Formula & Space group & Theory & Result \\
\hline
3R-molybdenum(IV) sulfide & - & rVV10 & unit cell volume (hexagonal axes, 9 atoms) 165.9 Å³ \\
hexagonal Sc3In & P63/mmc & MS2 & unit cell volume 183.8 Å³; number of atoms in the cell 8; volume per atom 22.97 Å³ \\
gallium(III) antimonide & - & MACE-MPA-0 (machine-learned potential) & unit cell volume (Z = 4) 238.7 Å³ \\
TiW$_3$Al$_2$C$_2$ & P$\bar{6}$m2, hexagonal & MACE-MPA-0 (machine-learned potential) & unit cell volume 214.2 Å³; number of formula units Z 2; volume per atom 13.39 Å³ \\